DFT results

compound	space group	theory	result
cubic HoNiPb	F-43m, No. 216	r2SCAN	unit cell volume 266.0 Å³; number of formula units Z 4
trigonal ScGaP<sub>2</sub>	P3m1, No. 156	PBEsol	unit cell volume 181.4 Å³; number of formula units Z 2
tetragonal SnGeO<sub>4</sub>	I4<sub>1</sub>md, No. 109	MACE-MPA-0+D3(BJ) (machine-learned potential)	unit cell volume (24 atoms) 263.5 Å³
cubic Pd<sub>7</sub>Ge	Fm-3m, No. 225	r2SCAN+rVV10	unit cell volume 471.3 Å³; number of formula units Z 4; volume per atom 14.73 Å³